Computed values

1. Y$_{4}$IrAg$_{3}$ (space group P4/mmm, #123): r²SCAN CIELAB lightness L* 70, a* 7, CIE 1976 b* coordinate 7, chroma C* 10
2. LaTiIr$_{2}$Al (space group I$\bar{4}$m2, #119): r²SCAN worst-axis resistivity scaling figure of merit ρ$_{0}$ × λ 24.3 ×10⁻¹⁶ Ω m²
3. Rb$_{3}$Ta$_{3}$O$_{6}$(BO$_{3}$)$_{2}$ (space group P$\bar{6}$2m, #189): r²SCAN hull distance 0.0 meV atom⁻¹, E$_{coh}$ per atom 6.48 eV atom⁻¹, mass density 6.29 g/cm3, ΔE$_{f}$ with SOC -2.847 eV atom⁻¹
4. NaBaPO$_{4}$ (space group P3m1, #156): r²SCAN hull distance 0.0 meV atom⁻¹, E$_{coh}$ per atom 5.41 eV atom⁻¹, mass density 4.29 g/cm3; vs measured: NaBaPO4 (phase not stated): density = 4.27 g/cm³ (Eu-doped)